Simulation summary

BaSnV₂O₈ [P-3m1] by WC → lowest optical phonon at the zone centre (negative if imaginary) -78.10 cm⁻¹
Al₄BAs₅ [R3m] by PET-OMAD-S (machine-learned potential) → lowest optical phonon at the zone centre (negative if imaginary) 49.41 cm⁻¹
ordered ZnIn₀.₅Ga₀.₅ [P4/mmm] by PBEsol → lowest optical phonon at the zone centre (negative if imaginary) 18.97 cm⁻¹
LaCu₃Ge [Cm] by PBEsol → lowest optical phonon at the zone centre (negative if imaginary) 28.09 cm⁻¹
magnesium nitride [P6₃/mmc] by SevenNet-0 (machine-learned potential) → lowest optical phonon at the zone centre (negative if imaginary) 125.3 cm⁻¹
monoclinic nitrogen dioxide [P2₁/c], P = 6 GPa by PET-MAD-S 1.6+D3(BJ) (machine-learned potential) → lowest optical phonon at the zone centre (negative if imaginary) 84.50 cm⁻¹
BaLu₂O₃ [P-3m1] by AM05 → lowest optical phonon at the zone centre (negative if imaginary) 77.64 cm⁻¹
Hf2Nb2N3 [I4/mmm] by PBEsol → lowest optical phonon at the zone centre (negative if imaginary) 135.3 cm⁻¹, resistivity from phonons at 300 K (in the basal plane) 22.80 μΩ cm, resistivity from phonons at 300 K (along c) 21.66 μΩ cm, electron-phonon coupling constant λ 0.511, electrons' mean free path at 300 K 5.627 nm
CdMg4S4Se [R3m] by r2SCAN → lowest optical phonon at the zone centre (negative if imaginary) 35.32 cm⁻¹
RuNiZn₂ [P4/mmm], same cell size and shape as FeNiZn₂ by r2SCAN → lowest optical phonon at the zone centre (negative if imaginary) 121.7 cm⁻¹
W2TiSiC4 [P3m1] by PBEsol → lowest optical phonon at the zone centre (negative if imaginary) 62.63 cm⁻¹
SrAlSnH [P3m1] by PBEsol → lowest optical phonon at the zone centre (negative if imaginary) 110.8 cm⁻¹
MgPt2In [I4/mmm], -3% biaxial strain in the (001) plane by PBEsol → lowest optical phonon at the zone centre (negative if imaginary) 88.24 cm⁻¹
lanthanum silver oxysulfide [Cmme] by WC → lowest optical phonon at the zone centre (negative if imaginary) -30.18 cm⁻¹
PtAu₃ [C2/m], (001) in-plane biaxial strain of -1.2% by r2SCAN → lowest optical phonon at the zone centre (negative if imaginary) 67.48 cm⁻¹
ordered ZnSe₀.₈Te₀.₂ [I-4m2] by PET-OMAD-S+D3(BJ) (machine-learned potential) → lowest optical phonon at the zone centre (negative if imaginary) 43.57 cm⁻¹